AlZr4C2S [P-6m2] | r2SCAN | ρa(300 K) 21 μΩ cm | ρc(300 K) 56 μΩ cm
Ti2ZnC [P63/mmc] | r2SCAN | ρa(300 K) 21 μΩ cm | ρc(300 K) 99 μΩ cm
Ni2Pd [I4/mmm] | PBEsol | ρa(300 K) 2.7 μΩ cm | ρc(300 K) 3.1 μΩ cm
Au3Hf [Pmmn] | r2SCAN | ρa(300 K) 22 μΩ cm | ρb(300 K) 15 μΩ cm | ρc(300 K) 35 μΩ cm
SnCo8 [I4/mmm] | PBEsol | ρa(300 K) 5.9 μΩ cm | ρc(300 K) 6.1 μΩ cm
Pd7ScSr2P3 [I-4m2] | r2SCAN | ρa(300 K) 28 μΩ cm | ρc(300 K) 220 μΩ cm
Cu8BaAs4 [I4/m] | PBEsol | ρa(300 K) 55 μΩ cm | ρc(300 K) 19 μΩ cm
TlMg2 [P-62m] | PBEsol+SOC | ρa(300 K) 29 μΩ cm | ρc(300 K) 15 μΩ cm